Simulation summary

Calculations on lithium selenide (Li2Se) (Pn-3m, no. 224) with HSE (remark: doubtful: the cell is unstable against strain in DFT) yield a C11 of 18.04 GPa, a C12 of 22.03 GPa and a C44 of 5.96 GPa.
Calculations on TeP2O6F2 (P-3, no. 147) (+1% equibiaxial strain in (0001)) with r²SCANh yield a computed minimum direct band gap of 4.942 eV.
Calculations on VCr3Ir4 (I4/mmm, no. 139) with r²SCAN yield a ρλ product along the least favorable axis of 16.5 ×10⁻¹⁶ Ω m².
With LDA, we obtain for RbLi2F3 (Immm) a V/N of 11.4 Å^3/atom.